Cd$_{2}$MgS$_{3}$ in No. 156 was studied in DFT (PBEsol), where its lowest optical phonon at the zone centre (negative if imaginary) equals 38.72 cm⁻¹, its mean linear thermal expansion coefficient at 300 K equals 3.465 10⁻⁶/K, its mean Grüneisen parameter at 300 K equals 0.398, its heat capacity at constant pressure at 300 K equals 136.68 J/(mol K) and its entropy at 298.15 K equals 197.46 J/(mol K).
Within DFT (PBEsol), NaScSe$_{2}$ in No. 166 is found to have an entropy at 298.15 K of 138.84 J/(mol K).
Within PBEsol, harmonic, LaAlGe in I41md (element: Ge) is found to have a ratio of the lowest phonon gap's upper edge to its lower (1 if there is no gap) by PBEsol of 1.65, a zero-point energy by PBEsol of 32.4 meV per atom, a vibrational entropy at 298 K by PBEsol of 101.1 J/(mol K), a mean frequency of Ge's vibrations by PBEsol of 151 cm⁻¹, a mean force constant of Ge by PBEsol of 123 N/m and a root-mean-square displacement of Ge along one axis at 0 K by PBEsol of 0.0432 Å.
When MoB (phase not stated) is measured, the heat capacity is 39.2 J/(mol K). Within PBEsol, quasi-harmonic to first order, at constant pressure, beta-MoB is found to have a heat capacity at constant pressure at 300 K by PBEsol of 37.8 J/(mol K).
Tl$_{3}$TaSe$_{4}$ in No. 217 (element: Tl) was studied in a learned potential, harmonic, on a structure that the potential relaxed and DFT didn't, where its ratio of the lowest phonon gap's upper edge to its lower (1 if there is no gap) by a learned potential equals 2.28, its zero-point energy by a learned potential equals 17.8 meV per atom, its vibrational entropy at 298 K by a learned potential equals 428.0 J/(mol K), its mean frequency of Tl's vibrations by a learned potential equals 37 cm⁻¹ and its root-mean-square displacement of Tl along one axis at 298 K by a learned potential equals 0.248 Å.
Al$_{2}$PN in No. 115 was studied in PET-OMAD-S (machine-learned potential), where its mean linear thermal expansion coefficient at 300 K equals 5.625 10⁻⁶/K, its mean Grüneisen parameter at 300 K equals 0.981, its heat capacity at constant pressure at 300 K equals 75.56 J/(mol K) and its entropy at 298.15 K equals 65.44 J/(mol K).
PaB$_{12}$ in No. 225 was studied in PBEsol, harmonic, where its ratio of the lowest phonon gap's upper edge to its lower (1 if there is no gap) by PBEsol equals 1.73, its zero-point energy by PBEsol equals 115.3 meV per atom, its vibrational entropy at 298 K by PBEsol equals 110 J/(mol K) and its harmonic heat capacity at 298 K by PBEsol equals 168 J/(mol K).
Within DFT (PBEsol), ZrTi$_{3}$N$_{4}$ in No. 221 is found to have a mean linear thermal expansion coefficient at 300 K of 6.890 10⁻⁶/K, a mean Grüneisen parameter at 300 K of 1.861, a heat capacity at constant pressure at 300 K of 155.20 J/(mol K) and an entropy at 298.15 K of 132.80 J/(mol K).
MoVC$_{2}$ in No. 164 was studied in PET-OMAD-S (machine-learned potential), where its lowest optical phonon at the zone centre (negative if imaginary) equals 204.8 cm⁻¹, its mean linear thermal expansion coefficient at 300 K equals 6.010 10⁻⁶/K, its thermal expansion coefficient across the c axis at 300 K equals 7.942 10⁻⁶/K, its thermal expansion coefficient along the c axis at 300 K equals 2.147 10⁻⁶/K, its mean Grüneisen parameter at 300 K equals 1.810 and its heat capacity at constant pressure at 300 K equals 73.20 J/(mol K).
Within a learned potential, harmonic, on a structure that the potential relaxed and DFT didn't, NiIr$_{3}$Be$_{2}$ in No. 63 (element: Ni) is found to have a ratio of the lowest phonon gap's upper edge to its lower (1 if there is no gap) by a learned potential of 1.59, a zero-point energy by a learned potential of 46.9 meV per atom, a vibrational entropy at 298 K by a learned potential of 158.4 J/(mol K), a mean frequency of Ni's vibrations by a learned potential of 283 cm⁻¹ and a root-mean-square displacement of Ni along one axis at 298 K by a learned potential of 0.055 Å.
Within DFT (PBEsol), MgLiBi in No. 216 is found to have a lowest optical phonon at the zone centre (negative if imaginary) of 126.7 cm⁻¹, a mean linear thermal expansion coefficient at 300 K of 29.17 10⁻⁶/K, a mean Grüneisen parameter at 300 K of 1.924, a heat capacity at constant pressure at 300 K of 71.97 J/(mol K) and an entropy at 298.15 K of 109.50 J/(mol K).
Within PET-OMAD, quasi-harmonic to first order, at constant pressure (on a structure that the potential relaxed and DFT didn't), ScTl in No. 221 is found to have a heat capacity at constant pressure at 300 K by a learned potential of 50.0 J/(mol K).
Within r2SCAN, quasi-harmonic to first order, at constant pressure, with the electrons' part, if any, Zr$_{3}$Nb$_{6}$Ge$_{2}$C$_{7}$ in No. 166 is found to have a heat capacity at constant pressure at 300 K by r2SCAN of 364 J/(mol K).
Li$_{7}$Pd in No. 187 was studied in PBEsol, harmonic, where its ratio of the lowest phonon gap's upper edge to its lower (1 if there is no gap) by PBEsol equals 1, its zero-point energy by PBEsol equals 43.9 meV per atom, its vibrational entropy at 298 K by PBEsol equals 218.4 J/(mol K) and its harmonic heat capacity at 298 K by PBEsol equals 176.0 J/(mol K).
As measured, Ti (P63/mmc) has a Grüneisen parameter of 1.09 (zero-pressure value). As measured, Ti (alpha, hexagonal, P63/mmc) at ambient pressure has a heat capacity of 24.9 J/(mol K) (288 K, commercially pure). As measured, Ti (hexagonal, P63/mmc) at ambient pressure has a linear thermal expansion coefficient of 8.5 10⁻⁶/K. As measured, Ti (α, P63/mmc) at ambient pressure has a standard entropy of 7.24 cal/(mol K) (298 K). Within DFT (PBEsol), hcp Ti (under 10 GPa pressure) is found to have a lowest optical phonon at the zone centre (negative if imaginary) of 119.7 cm⁻¹, a mean linear thermal expansion coefficient at 300 K of 4.694 10⁻⁶/K, a mean Grüneisen parameter at 300 K of 0.843, a heat capacity at constant pressure at 300 K of 23.85 J/(mol K) and an entropy at 298.15 K of 30.00 J/(mol K).
In the lab, Re (hcp, P63/mmc) at ambient pressure shows a standard entropy of 37.2 J/(mol K) (298 K, marked uncertain). Within PET-OMAD-S (machine-learned potential), hcp Re in No. 194 (under 4 GPa pressure) is found to have an entropy at 298.15 K of 37.02 J/(mol K).
Measurements on Y6WO12 (R-3) find a standard entropy of 383 J/(mol K). Within self-consistent phonons (a learned potential corrected by r2SCAN, on DFT's structure as the potential relaxed it when warm), Y$_{6}$WO$_{12}$ in No. 148 is found to have a temperature from which it is stable by SCPH in a potential corrected to r2SCAN of 0.0 K, a static frequency of the softest mode that doubles the cell at 300 K by SCPH in a potential corrected to r2SCAN of 73 cm⁻¹, a static frequency of the lowest optical mode at Γ at 300 K by SCPH in a potential corrected to r2SCAN of 113 cm⁻¹, a lowest static frequency in the superlattice at 300 K by SCPH in a potential corrected to r2SCAN of 66 cm⁻¹, a vibrational entropy at 300 K by SCPH in a potential corrected to r2SCAN of 378 J/(mol K) and a vibrational free energy at 300 K by SCPH in a potential corrected to r2SCAN of 35.1 meV per atom.
Within DFT (PBEsol), NaYSe$_{2}$ in No. 166 is found to have an entropy at 298.15 K of 149.08 J/(mol K).
Mn8Be3B6 in Cmmm was studied in PBEsol, quasi-harmonic to first order, at constant pressure, with the electrons' part, if any, where its heat capacity at constant pressure at 300 K by PBEsol equals 313 J/(mol K).
When LiAlO2 (R-3m) is measured, the heat capacity is 67.83 J/(mol K) (α, 298.15 K). α-LiAlO$_{2}$ was studied in PBEsol, quasi-harmonic to first order, at constant pressure, with the electrons' part, if any, where its heat capacity at constant pressure at 300 K by PBEsol equals 70.8 J/(mol K).
Te7Se2O18 in C2 was studied in a learned potential, harmonic, on a structure that the potential relaxed and DFT didn't, where its ratio of the lowest phonon gap's upper edge to its lower (1 if there is no gap) by a learned potential equals 1.04, its zero-point energy by a learned potential equals 63.3 meV per atom and its vibrational entropy at 298 K by a learned potential equals 626 J/(mol K).
Within PBEsol, quasi-harmonic to first order, at constant pressure, with the electrons' part, if any, Ba$_{4}$Bi$_{3}$ in No. 220 is found to have a heat capacity at constant pressure at 300 K by PBEsol of 181.3 J/(mol K).
Within PBEsol, quasi-harmonic to first order, at constant pressure, with the electrons' part, if any, YScAu in Pnma is found to have a heat capacity at constant pressure at 300 K by PBEsol of 75.0 J/(mol K).
La3AlCl3 in Pm-3m, cubic was studied in PBEsol, harmonic, where its ratio of the lowest phonon gap's upper edge to its lower (1 if there is no gap) by PBEsol equals 1.27, its zero-point energy by PBEsol equals 27.0 meV per atom, its vibrational entropy at 298 K by PBEsol equals 265.3 J/(mol K) and its harmonic heat capacity at 298 K by PBEsol equals 165.9 J/(mol K).